Calculated properties

## Ba$_{2}$GeO$_{4}$ (space group I4/mmm, #139), (001)-oriented surface, 6.5 Å thick film
HSE06+BSE results
binding energy of the lowest zero-momentum exciton: 1.073 eV
excitation energy of the lowest-lying bright excitonic state: 2.149 eV

## Mg$_{6}$PdO$_{8}$ (space group Fm-3m, #225)
r2SCAN results
average on-site harmonic force constant for magnesium: 176 N/m
average on-site harmonic force constant for palladium: 711 N/m
average on-site harmonic force constant for oxygen: 212 N/m

## Na$_{3}$POS$_{3}$ (space group Cmc2$_{1}$, #36)
r2SCAN results
remark: without LO-TO splitting
highest optical phonon frequency at Γ: 1043 cm-1

## Pd$_{3}$Bi$_{2}$S$_{2}$ (space group C2/m, #12)
r2SCAN + SOC results
remark: The undoped crystal's own electrons and holes change the coefficient by 10 μV/K or more up to 10²¹ per cm³ at 300 K, up to 10²¹ at 600 K and up to 10²¹ at 900 K, and the second set's often at heavier doping and lower temperature too. Those values, of which some even have their sign reversed, hang on the overlap, and on giving electrons and holes the same relaxation time. r2SCAN can close a real gap. HSE06 gives these bands no gap
300 K thermoelectric power (TEP) without doping: -6 uV/K
600 K thermoelectric power (TEP) without doping: -12 uV/K
900 K thermoelectric power (TEP) without doping: -15 uV/K

## fcc Cu(111) on hexagonal Ti(0001)
r2SCAN+rVV10 results
work of interfacial separation: 4.11 J m-2
shortest interatomic distance across the interface: 2.48 Å
ΔΦ (Cu relative to Ti): 0.226 eV

## TlBaI$_{3}$ (space group R-3, #148)
r2SCAN+rVV10 results
average Tl Bader charge: 0.63 e
average Ba Bader charge: 1.51 e
average I Bader charge: -0.71 e

## YMnGeO$_{5}$ (space group P-1, #2), temp. 300 K
r2SCAN+U results
median mean free path of heat carriers: 15 nm
median group velocity of heat-carrying phonons: 3.1 km/s
median heat-carrier lifetime: 4.7 ps

## LiTl2RuCl6 (space group P-3m1)
r2SCAN+rVV10 results
maximum spin moment within an atomic sphere: 0.72 Bohr magnetons

## YNbN$_{2}$ (space group P6$_{3}$/mmc, #194), +4.5% (0001) biaxial strain
PET-OMAD-S (machine-learned potential) results
remark: without LO-TO splitting
highest optical phonon frequency at Γ: 603 cm-1

## ordered K$_{0.5}$Li$_{0.5}$AgI$_{2}$ (space group I222, #23)
r2SCAN+rVV10 results
ΔH$_{f}$: -0.86 eV per atom

## CaAu$_{6}$Si$_{2}$ (space group P4/mmm, #123)
r2SCAN results
magnetic moment per atom: 0.00 μ_B/atom

## Be2TeSe (space group I-42d)
r2SCAN results
Be RMS displacement per axis at 298 K: 0.095 Å
Te RMS displacement per axis at 298 K: 0.077 Å
Se RMS displacement per axis at 298 K: 0.078 Å